Simulation summary

crystal & space group & case & functional & remark & result & experimental value \\
\hline
KTcCl5 & P-1 & - & hybrid DFT (HSE06) & - & calculated bandgap energy 2.31 eV & - \\
ZrSe3 (zirconium selenide) & P21/m & -3% isotropic strain within the (001) plane & vdW-DF-cx & - & calculated bandgap energy 0.00 eV & unstrained ZrSe3 (ZrSe3 type, P21/m): optical gap 1.25 eV \\
Sc6Sn2B (scandium tin boride) & Fm-3m & - & DFT (r2SCAN) & - & magnetic moment 0.25 μB/atom & - \\
NiPd2Te2 (nickel palladium telluride) & Ibam & - & DFT (r2SCAN) & - & bare Drude plasma energy 3.62 eV; minimum Drude plasma frequency over polarization directions 3.47 eV; LSPR quality factor −ε′/ε″ (λ = 633 nm) 0.26; solar absorptivity of the opaque material 39 %; light transmittance τ_v of a 10 nm layer 27 %; ⟨ε_2^inter⟩ (800–2500 nm) 40 & - \\
intermetallic CeFeGa2 & Cmcm & - & PET-OMat-S (machine-learned potential) & - & lowest zone-center optical phonon frequency (negative if imaginary) 65.07 cm^-1 & - \\
RbCr(SO4)2 & P-3 & at 300 K & r2SCAN+U & - & phonon frequency below which 90% of the heat is carried for a grain size of 100 nm 349 cm^-1 & - \\
C11H15LaO10 & P-1 & - & r2SCAN with spin–orbit coupling & - & spin splitting ΔE_VB 0.00 meV; VB spin-splitting coefficient α 0.00 eV Å; CB spin splitting 0.00 meV; conduction-band spin-splitting constant α 0.00 eV Å & - \\
intermetallic YMgAg4Al2 & R-3m & - & DFT (r2SCAN) & - & wavelength of the reflectance dip 520 nm; reflectance at the dip minimum 47 % & - \\
Sr2Pt3 & R-3m & - & DFT (r2SCAN) & - & shear modulus G 31 GPa; tensile modulus 83 GPa & - \\
Hf3GeO8 & P-43m & oxygen interstitial & r2SCAN with HSE06 band edges & further charges may be stable & unpaired-spin count for q = +1 1; unpaired-spin count for q = 0 0.00; unpaired-spin count for q = -2 0.00 & - \\
Ca3Zn2Sb4 (calcium zinc antimonide) & C2/m & - & r2SCAN+rVV10 & - & real part of the relative permittivity at 633 nm 6.1; dielectric loss factor ε″ at 633 nm wavelength 11 & - \\
WMnO3F2 & Cmcm & - & r2SCAN+U & - & energy above the hull (EAH) 0.0 meV/atom; density 5.80 g/cm3 & - \\
intermetallic Sr2In2Ga & C2/m & - & DFT (r2SCAN) & - & lightness (L*) 80; a* value -1; b* (CIELAB color) 0.00; CIELAB chroma C* 1 & - \\
Ru4AlSi3 (ruthenium aluminum silicide) & Im-3m & - & DFT (r2SCAN) & - & density 8.60 g/cm3; E_hull (compound itself excluded from the hull) 12 meV/atom; cohesive energy 6.07 eV per atom; density of states at the Fermi level 0.16 per eV per atom & - \\
In5N4P & R3m & - & PET-OMat-S (machine-learned potential) & - & elastic tensor component C44 34.92 GPa; ν_VRH 0.318; empirical Vickers hardness estimate 6.173 GPa; longitudinal sound velocity v_l (polycrystalline) 4.994 km s⁻¹; shear sound speed (polycrystalline) 2.579 km s⁻¹; Debye temperature from elastic constants 328.9 K & - \\
Ge2As3P & Cm & temperature: 900, bands: hse06, carriers: holes, doping: 19 & strained cells' stresses (r2SCAN+rVV10) & - & longitudinal elastic constant c_l (input to AMSET) 70 GPa & - \\
Ba2Mg3F10 (barium magnesium fluoride) & C2/m & valence-band holes & HSE06 with spin–orbit coupling & The holes are so heavy that they may hop rather than move in bands, which the calculation assumes & peak thermoelectric power factor per relaxation time at 300 K 2.7 ×10¹⁰ W/(m K² s); peak thermoelectric power factor per relaxation time at 600 K 3.0 ×10¹⁰ W/(m K² s) & - \\
La4Sb3 (lanthanum antimonide) & I-43d & - & r2SCAN+rVV10 & - & real part of the relative permittivity at 633 nm 3.6; dielectric loss factor ε″ at 633 nm wavelength 6.7 & - \\
Bi2PrO4Br & P4/mmm & - & DFT (r2SCAN) & - & phonon cutoff frequency 548 cm^-1; frequency of the highest longitudinal optical (LO) mode at the Γ point 521 cm^-1; arithmetic mean of the phonon frequencies 242 cm^-1; Debye temperature from the first moment of the phonon density of states 465 K; largest gap in the phonon spectrum 0 cm^-1; zero-point energy correction 45.1 meV/atom & - \\
HfCuB (hafnium copper boride) & Cmcm & - & DFT (r2SCAN) & - & shear modulus G 118 GPa; tensile modulus 292 GPa; lateral contraction ratio ν 0.24; density 11.3 g/cm3; bulk modulus (K) 186 GPa; universal elastic anisotropy (A_U) 0.53 & - \\
CdZn3Se4 & P-4m2 & electrons & HSE06 with spin–orbit coupling & - & thermoelectric power (TEP) at 300 K with doping of 1e+18 per cubic centimetre -237 uV/K; thermoelectric power (TEP) at 300 K with doping of 1e+19 per cubic centimetre -84 uV/K; thermoelectric power (TEP) at 300 K with doping of 1e+20 per cubic centimetre -22 uV/K & - \\
gillespite II (FeBaSi4O10) & - & - & r2SCAN+U & - & m(Fe) 3.39 μB & - \\
NaFeSO4F & C2/c & - & r2SCAN+U & - & calculated minimum direct energy gap 3.67 eV & - \\
La2Rh3NiAs4 (lanthanum rhodium nickel arsenide) & P-4m2 & - & DFT (r2SCAN) & - & lattice parameter a 4.347 Å; c lattice constant 9.730 Å & - \\